When BaZnTiSe4 [P4/nbm] is calculated with r2SCAN+SOC, the undoped Seebeck coefficient α at 900 K (scattering rate ∝ DOS) is 555 μV K⁻¹. We ran r2SCAN+SOC on Zr3Pd4Bi4 [I-42m, #121] (remark: The undoped crystal's own electrons and holes change the coefficient by 10 μV/K or more up to 10¹⁹ per cm³ at 600 K and up to 10²⁰ at 900 K, and the second set's often at heavier doping and lower temperature too. Those values, of which some even have their sign reversed, hang on the gap, and on giving electrons and holes the same relaxation time. HSE06 gives these bands a gap of 0.54 eV) and found that its undoped Seebeck coefficient α at 300 K (scattering rate ∝ DOS) is -685 μV K⁻¹, its undoped Seebeck coefficient α at 600 K (scattering rate ∝ DOS) is -347 μV K⁻¹ and its undoped Seebeck coefficient α at 900 K (scattering rate ∝ DOS) is -227 μV K⁻¹. We ran HSE06+SOC on SnAs4Te7 [P-3m1, #164] and found that its undoped Seebeck coefficient α at 300 K (scattering rate ∝ DOS) is -248 μV K⁻¹, its undoped Seebeck coefficient α at 600 K (scattering rate ∝ DOS) is -126 μV K⁻¹ and its undoped Seebeck coefficient α at 900 K (scattering rate ∝ DOS) is -77 μV K⁻¹. We ran HSE06+SOC on AgBi2Se3Cl [P21/m, #11] and found that its undoped Seebeck coefficient α at 600 K (scattering rate ∝ DOS) is -596 μV K⁻¹ and its undoped Seebeck coefficient α at 900 K (scattering rate ∝ DOS) is -358 μV K⁻¹. We ran HSE06+SOC on CuSnAsS4 [Imma, #74] and found that its undoped Seebeck coefficient α at 600 K (scattering rate ∝ DOS) is -515 μV K⁻¹ and its undoped Seebeck coefficient α at 900 K (scattering rate ∝ DOS) is -351 μV K⁻¹. When BaAgP [P63/mmc, #194] is calculated with HSE06+SOC, the undoped Seebeck coefficient α at 600 K (scattering rate ∝ DOS) is 582 μV K⁻¹ and the undoped Seebeck coefficient α at 900 K (scattering rate ∝ DOS) is 415 μV K⁻¹. We ran r2SCAN+SOC on BaSbSe2F [P-1, #2] (remark: The undoped crystal's own electrons and holes change the coefficient by 10 μV/K or more up to 10¹⁸ per cm³ at 900 K, and the second set's often at heavier doping and lower temperature too. Those values hang on the gap, and on giving electrons and holes the same relaxation time. r2SCAN usually makes a gap too narrow. HSE06 gives these bands a gap of 1.77 eV) and found that its undoped Seebeck coefficient α at 900 K (scattering rate ∝ DOS) is -766 μV K⁻¹. When kesterite AZTS is calculated with r2SCAN+SOC (remark: The undoped crystal's own electrons and holes change the coefficient by 10 μV/K or more up to 10¹⁸ per cm³ at 900 K, and the second set's often at heavier doping and lower temperature too. Those values hang on the gap, and on giving electrons and holes the same relaxation time. r2SCAN usually makes a gap too narrow. HSE06 gives these bands a gap of 1.63 eV), the undoped Seebeck coefficient α at 600 K (scattering rate ∝ DOS) is -794 μV K⁻¹ and the undoped Seebeck coefficient α at 900 K (scattering rate ∝ DOS) is -519 μV K⁻¹. When bismuth iodide (BiI3) [P-31m, #162] is calculated with r2SCAN+SOC (remark: The undoped crystal's own electrons and holes change the coefficient by 10 μV/K or more up to 10¹⁸ per cm³ at 900 K, and the second set's often at heavier doping and lower temperature too. Those values hang on the gap, and on giving electrons and holes the same relaxation time. r2SCAN usually makes a gap too narrow. HSE06 gives these bands a gap of 1.53 eV), the undoped Seebeck coefficient α at 900 K (scattering rate ∝ DOS) is -694 μV K⁻¹. When potassium diuranate (K2U2O7) [P21/c, #14] is calculated with r2SCAN+SOC, the undoped Seebeck coefficient α at 900 K (scattering rate ∝ DOS) is -271 μV K⁻¹. When Ca6Sn2NF [Fm-3m, #225] is calculated with HSE06+SOC, the undoped Seebeck coefficient α at 300 K (scattering rate ∝ DOS) is 54 μV K⁻¹, the undoped Seebeck coefficient α at 600 K (scattering rate ∝ DOS) is 15 μV K⁻¹ and the undoped Seebeck coefficient α at 900 K (scattering rate ∝ DOS) is -5 μV K⁻¹. We ran r2SCAN+SOC on InAsSe3 [Cmc21, #36] (remark: The undoped crystal's own electrons and holes change the coefficient by 10 μV/K or more up to 10¹⁸ per cm³ at 900 K, and the second set's often at heavier doping and lower temperature too. Those values hang on the gap, and on giving electrons and holes the same relaxation time. r2SCAN usually makes a gap too narrow. HSE06 gives these bands a gap of 1.12 eV) and found that its undoped Seebeck coefficient α at 600 K (scattering rate ∝ DOS) is -650 μV K⁻¹ and its undoped Seebeck coefficient α at 900 K (scattering rate ∝ DOS) is -427 μV K⁻¹. When Sr2PbO4-type cadmium orthostannate is calculated with r2SCAN+SOC (remark: The undoped crystal's own electrons and holes change the coefficient by 10 μV/K or more up to 10¹⁸ per cm³ at 900 K, and the second set's often at heavier doping and lower temperature too. Those values hang on the gap, and on giving electrons and holes the same relaxation time. r2SCAN usually makes a gap too narrow. HSE06 gives these bands a gap of 2.05 eV), the undoped Seebeck coefficient α at 900 K (scattering rate ∝ DOS) is -549 μV K⁻¹. We ran HSE06+SOC on CaRu2P2 [I4/mmm] and found that its undoped Seebeck coefficient α at 300 K (scattering rate ∝ DOS) is -2 μV K⁻¹, its undoped Seebeck coefficient α at 600 K (scattering rate ∝ DOS) is -4 μV K⁻¹ and its undoped Seebeck coefficient α at 900 K (scattering rate ∝ DOS) is -7 μV K⁻¹. When Si2Se [Cmcm] is calculated with r2SCAN+SOC (remark: The undoped crystal's own electrons and holes change the coefficient by 10 μV/K or more up to 10¹⁹ per cm³ at 300 K, up to 10²⁰ at 600 K and up to 10²⁰ at 900 K, and the second set's often at heavier doping and lower temperature too. Those values, of which some even have their sign reversed, hang on the gap, and on giving electrons and holes the same relaxation time. r2SCAN usually makes a gap too narrow. HSE06 gives these bands a gap of 0.50 eV), the undoped Seebeck coefficient α at 300 K (scattering rate ∝ DOS) is 36 μV K⁻¹, the undoped Seebeck coefficient α at 600 K (scattering rate ∝ DOS) is -13 μV K⁻¹ and the undoped Seebeck coefficient α at 900 K (scattering rate ∝ DOS) is -33 μV K⁻¹. We ran r2SCAN+SOC on cobalt arsenic sulfide (CoAsS) [Pca21, #29] (remark: The undoped crystal's own electrons and holes change the coefficient by 10 μV/K or more up to 10¹⁸ per cm³ at 900 K, and the second set's often at heavier doping and lower temperature too. Those values hang on the gap, and on giving electrons and holes the same relaxation time. r2SCAN usually makes a gap too narrow. HSE06 gives these bands a gap of 1.73 eV) and found that its undoped Seebeck coefficient α at 600 K (scattering rate ∝ DOS) is 595 μV K⁻¹ and its undoped Seebeck coefficient α at 900 K (scattering rate ∝ DOS) is 253 μV K⁻¹. We ran r2SCAN+SOC on tantalum diarsenide (TaAs2) [C2/m, #12] (remark: The undoped crystal's own electrons and holes change the coefficient by 10 μV/K or more up to 10²⁰ per cm³ at 300 K, up to 10²⁰ at 600 K and up to 10²¹ at 900 K, and the second set's often at heavier doping and lower temperature too. Those values, of which some even have their sign reversed, hang on the overlap, and on giving electrons and holes the same relaxation time. r2SCAN can close a real gap. HSE06 gives these bands no gap) and found that its undoped Seebeck coefficient α at 300 K (scattering rate ∝ DOS) is -58 μV K⁻¹, its undoped Seebeck coefficient α at 600 K (scattering rate ∝ DOS) is -51 μV K⁻¹ and its undoped Seebeck coefficient α at 900 K (scattering rate ∝ DOS) is -43 μV K⁻¹. When AgAlSnTe4 [I-4] is calculated with r2SCAN+SOC (remark: The undoped crystal's own electrons and holes change the coefficient by 10 μV/K or more up to 10¹⁹ per cm³ at 900 K, and the second set's often at heavier doping and lower temperature too. Those values hang on the gap, and on giving electrons and holes the same relaxation time. r2SCAN usually makes a gap too narrow. HSE06 gives these bands a gap of 0.96 eV), the undoped Seebeck coefficient α at 300 K (scattering rate ∝ DOS) is 364 μV K⁻¹, the undoped Seebeck coefficient α at 600 K (scattering rate ∝ DOS) is -16 μV K⁻¹ and the undoped Seebeck coefficient α at 900 K (scattering rate ∝ DOS) is -111 μV K⁻¹. When 3R-tungsten(IV) selenide is calculated with r2SCAN+SOC (remark: The undoped crystal's own electrons and holes change the coefficient by 10 μV/K or more up to 10¹⁸ per cm³ at 900 K, and the second set's often at heavier doping and lower temperature too. Those values hang on the gap, and on giving electrons and holes the same relaxation time. r2SCAN usually makes a gap too narrow. HSE06 gives these bands a gap of 1.36 eV), the undoped Seebeck coefficient α at 600 K (scattering rate ∝ DOS) is -28 μV K⁻¹ and the undoped Seebeck coefficient α at 900 K (scattering rate ∝ DOS) is 26 μV K⁻¹. We ran r2SCAN+SOC on TmBi2O4Br [P4/mmm] and found that its undoped Seebeck coefficient α at 900 K (scattering rate ∝ DOS) is -933 μV K⁻¹. When BiCuOSe [P4/nmm] is calculated with HSE06+SOC, the undoped Seebeck coefficient α at 600 K (scattering rate ∝ DOS) is -560 μV K⁻¹ and the undoped Seebeck coefficient α at 900 K (scattering rate ∝ DOS) is -369 μV K⁻¹. We ran r2SCAN+SOC on chalcopyrite-type BeSiP2 and found that its undoped Seebeck coefficient α at 900 K (scattering rate ∝ DOS) is -290 μV K⁻¹. When Rh2TeO6 [P42/mnm, #136] is calculated with r2SCAN+SOC (remark: The undoped crystal's own electrons and holes change the coefficient by 10 μV/K or more up to 10²⁰ per cm³ at 300 K, up to 10²¹ at 600 K and up to 10²¹ at 900 K, and the second set's often at heavier doping and lower temperature too. Those values, of which some even have their sign reversed, hang on the gap, and on giving electrons and holes the same relaxation time. r2SCAN usually makes a gap too narrow. HSE06 gives these bands a gap of 1.50 eV), the undoped Seebeck coefficient α at 300 K (scattering rate ∝ DOS) is -258 μV K⁻¹, the undoped Seebeck coefficient α at 600 K (scattering rate ∝ DOS) is -190 μV K⁻¹ and the undoped Seebeck coefficient α at 900 K (scattering rate ∝ DOS) is -170 μV K⁻¹. When La4YN5 [I4, #79] is calculated with r2SCAN+SOC (remark: The undoped crystal's own electrons and holes change the coefficient by 10 μV/K or more up to 10¹⁹ per cm³ at 600 K and up to 10²⁰ at 900 K, and the second set's often at heavier doping and lower temperature too. Those values, of which some even have their sign reversed, hang on the gap, and on giving electrons and holes the same relaxation time. r2SCAN usually makes a gap too narrow. HSE06 gives these bands a gap of 0.92 eV), the undoped Seebeck coefficient α at 300 K (scattering rate ∝ DOS) is -763 μV K⁻¹, the undoped Seebeck coefficient α at 600 K (scattering rate ∝ DOS) is -406 μV K⁻¹ and the undoped Seebeck coefficient α at 900 K (scattering rate ∝ DOS) is -280 μV K⁻¹.